Calculated properties

Calculations on a two-dimensional crystal of monoclinic TiMo2S6 (Cm) (2 layers) with rVV10 yield a cleavage energy E_cl of 0.5 J m⁻².
With r2SCAN+rVV10, we obtain for monoclinic TlAlS2 (C2/c) a mean Bader atomic volume of thallium of 29.5 Å^3, a mean Bader atomic volume of aluminum of 5.1 Å^3 and a mean Bader atomic volume of sulfur of 31.7 Å^3.
With r2SCAN meta-GGA, we obtain for tetragonal Sc2CoPt3Si4 (P-4m2) an E_f of -1.0 eV/atom.
With r2SCAN+rVV10, we obtain for tetragonal RbPb2Br5 (I4/mcm) (remark: without LO-TO splitting) a top zone-centre optical mode of 147 1/cm.
Calculations on ScCrCl6 (C2) with r2SCAN+U+rVV10 yield a minimum Cr–Cl interatomic distance of 2.36 Å and a minimum Sc–Cl interatomic distance of 2.48 Å.
Calculations on triclinic CuTaPS5 (P-1) with r2SCAN+rVV10 yield an exfoliation energy of 15.6 meV/Å², an exfoliation energy of 50 meV/atom, a monolayer ionization potential of 5.36 eV and a monolayer electron affinity of 4.59 eV.
With r2SCAN meta-GGA, we obtain for RuIr2 (Immm) a Drude plasma frequency of 9.11 eV, an RMS Fermi velocity of 7.23 ×10⁵ m/s, a resistivity–mean free path product (ρλ) of 4.58 ×10⁻¹⁶ Ω m², a lowest plasma frequency ω_p of 8.79 eV, a maximum plasma energy ħω_p of 9.66 eV and a product of bulk resistivity and mean free path (ρ_0λ) along the optimal axis of 4.16 ×10⁻¹⁶ Ω m².
Calculations on triclinic Al3Si2O7(OH)3 (P-1) with r2SCAN meta-GGA yield a V/N of 9 Å3/atom.
With r2SCAN meta-GGA, we obtain for rhombohedral SrPd2Sn (R-3m) an interband contribution to ε_2 at 0.5 eV of 4.1, an interband contribution to ε_2 at 0.75 eV of 3.2, an interband contribution to ε_2 at 1 eV of 2.5, an interband contribution to ε_2 at 1.25 eV of 2.7, an interband contribution to ε_2 at 1.5 eV of 12 and an interband contribution to ε_2 at 2 eV of 5.6.
With r2SCAN meta-GGA, we obtain for monoclinic K2Gd4Cu4S9 (C2/m) an E_above_hull of 7 meV/atom, a cohesive energy per atom of 4.78 eV/atom and a ρ of 5.04 g/cc.
With r2SCAN meta-GGA, we obtain for rhombohedral Sr14Al8Ge3 (R-3) an E_above_hull of 0.0 meV/atom, a cohesive energy per atom of 3.03 eV/atom and a ρ of 3.32 g/cc.
Calculations on monoclinic C8H14O10S2 (P21) with r2SCAN+rVV10 yield a 2p orbital population per C atom (occupied states) of 2.7, a barycentre of the filled part of the C 2p band referenced to the valence band edge E_v of -5.01 eV, a 1s orbital population per H atom (occupied states) of 0.6, a barycentre of the filled part of the H 1s band referenced to the valence band edge E_v of -5.09 eV, a 2p orbital population per O atom (occupied states) of 4.7 and a barycentre of the filled part of the O 2p band referenced to the valence band edge E_v of -3.33 eV.